mBEEF gives Ca<sub>4</sub>SbTe<sub>2</sub>Cl (No. 139) a direction-averaged hole mass m<sub>h</sub> (harmonic mean) of 0.709 m_0.
DFT-r2SCAN predicts that ilmenite-type LN has a direction-averaged hole mass m<sub>h</sub> (harmonic mean) of 1.750 m_0.
DFT-PBEsol gives Cu<sub>4</sub>Zn<sub>2</sub>Si<sub>2</sub>TeSe<sub>7</sub> (No. 1) (remark: doubtful: the gap is so narrow that the bands may be inverted) a direction-averaged hole mass m<sub>h</sub> (harmonic mean) of 0.198 m_0.
DFT-PBEsol gives Sr<sub>3</sub>Ga<sub>2</sub>As<sub>4</sub> (No. 15) ((100) in-plane biaxial strain of -1.6%) a direction-averaged hole mass m<sub>h</sub> (harmonic mean) of 0.203 m_0, a strain energy per atom of 4.614 meV atom⁻¹ and an average of the two in-plane principal stresses (tension taken as positive) of -1.693 GPa.